tetragonal W2IrRh in P4/mmm, #123 was studied in PET-OMat-S (machine-learned potential), where its conventional cell volume equals 60.25 Å³ and its number of atoms in the cell equals 4.
Within r2SCAN, hexagonal aluminium phosphate (AlPO4) in P-6m2, #187 is found to have a conventional cell volume of 90.30 Å³ and a number of formula units Z of 1.
Within r2SCAN, rhombohedral Ga6AlAsSb6 in R3m, #160 is found to have a conventional cell volume (hexagonal axes, 42 atoms) of 1180 Å³ and a volume per atom of 28.10 Å³.
Within PBEsol, cubic Laves phase LaCo2 is found to have a conventional cell volume (Z = 8) of 363.5 Å³ and a volume per atom of 15.15 Å³.
Within r2SCAN, tetragonal ZnBe4Se5 in I-4m2, #119 is found to have a conventional cell volume of 364.8 Å³ and a number of atoms in the cell of 20.
Within r2SCAN, Rb3VO4 in Pmmn is found to have a conventional cell volume of 323.2 Å³ and a number of formula units Z of 2.
Within optB88-vdW, zincblende boron phosphide in F-43m, #216 is found to have a conventional cell volume of 94.56 Å³ and a number of atoms in the cell of 8.
cubic Li2BeSi in F-43m, #216 was studied in SCAN, where its conventional cell volume (16 atoms) equals 189.5 Å³.
Within PET-MAD-S 1.6 (machine-learned potential), cubic Mg3Te2Cl2 in I2_13, #199 is found to have a conventional cell volume (Z = 4) of 703.0 Å³ and a volume per atom of 25.11 Å³.
orthorhombic Sr3NiO5 in Immm, #71 was studied in r2SCAN+U, where its conventional cell volume (Z = 2) equals 248.2 Å³.
cubic Li3PTe4 in I-43m, #217 was studied in r2SCAN, where its conventional cell volume equals 428.8 Å³, its number of atoms in the cell equals 16 and its volume per atom equals 26.80 Å³.
Within PBEsol, MgHfGa2 in P4/mmm is found to have a conventional cell volume of 68.80 Å³ and a number of atoms in the cell of 4.